Calculated properties

compound  space group  theory  remark  result
BeZnAl6As8  F-43m  r2SCAN  -  total spin moment 0.00 μB per formula unit
MnPd4CuNi3  Fmm2  HSE06  another spin order may be lower  total spin moment 7.55 μB per formula unit
Na2HgGeTe4  I-4, No. 82  r2SCAN  -  net moment per formula unit 0.00 μB
chromium carbide Cr23C6  Fm-3m, No. 225  HSEsol  -  magnetic moment per formula unit 4.07 μB
Zr3Rh6Fe2Co  C2/m  BEEF-vdW  not the ground state  total magnetic moment 8.88 μB/formula unit
GaAsSe  Pbam  r2SCAN+rVV10  -  net magnetic moment 0.00 μB/formula unit
magnesium vanadium oxide MgV2O6  C2/c, No. 15  PBEsol  -  magnetic moment per formula unit 0.00 μB
Ni7Be4Zn2Si  P4/mmm  r2SCAN  -  total spin moment 0.00 μB per formula unit
Mo-Ru compound MoRu2  C2/m, No. 12  OFR2  -  net moment 0.00 μB/formula unit
AgV3O2F6  P21/c, No. 14  PBE+U  another spin order may be lower  net moment per formula unit 6.0 μB
Co7Ir  P4/mmm  HSE12  doubtful: the cell isn't fully relaxed; another spin order may be lower  magnetic moment 15.88 μB per formula unit
Ti-V-Ru compound TiV2Ru2  I4/mmm, No. 139  r2SCAN  -  total spin moment per formula unit 0.00 μB